First-principles data

TaP [P63mc] by DFT-PBEsol => unit cell volume 74.64 Å³, number of formula units Z 2
hexagonal As1 Hf1 Pd1 [P-62m] by DFT (r2SCAN) => volume of the conventional unit cell (Z = 3) 152.8 Å³
monoclinic Lu1 O3 Sc1 [P21/m] by PET-OMat-S (machine-learned potential) => unit cell volume (Z = 2) 121.8 Å³
half-Heusler TiIrAs [F-43m] by PET-OMAD-S (machine-learned potential) => cell volume V (Z = 4) 203.1 Å³
cubic Ge5 Sn3 [P-43m] by DFT-PBE => conventional cell volume 227.6 Å³, number of atoms in the cell 8
orthorhombic Cs3 Nb1 O2 S2 [Imm2] by DFT (r2SCAN) => conventional cell volume 563.7 Å³, number of atoms in the cell 16, volume per atom 35.23 Å³
tetragonal Lu1 Mo2 Si2 [I4/mmm] by DFT (r2SCAN) => unit-cell volume (10 atoms) 170.7 Å³, volume per atom 17.07 Å³
tetragonal Al1 Ge1 Nd1 [I41md] by r²SCAN+D4 => volume of the unit cell 264.6 Å³, number of atoms in the cell 12
rhombohedral Cd5 S2 Se2 Te1 [R3m] by DFT-PBEsol => unit cell volume (hexagonal axes, 30 atoms) 834.7 Å³
rhombohedral S1 Tb2 Te1 [R3m] by DFT (r2SCAN) => cell volume (hexagonal axes) 301.1 Å³, number of formula units Z 3
hexagonal Sr1 Zn5 [P6/mmm] by DFT-PBEsol => unit cell volume 113.6 Å³, number of formula units Z 1
orthorhombic Nb5 Pt1 [Cmmm] by DFT (r2SCAN) => volume of the conventional unit cell (12 atoms) 208.5 Å³